Computed values

Calculations on Sr6Os2ON6 (space group R-3) with hybrid DFT (HSE06) yield a calculated direct gap Eg^dir of 0.52 eV. With r²SCAN with HSE06 band edges, we obtain for Eu on Sc's site in ScWN3 (space group R3c) (in equilibrium with the phases into which the crystal would decompose) (remark: further charges may be stable) a ΔEf(q = -1) with the Fermi energy at the VBM of 2.42 eV.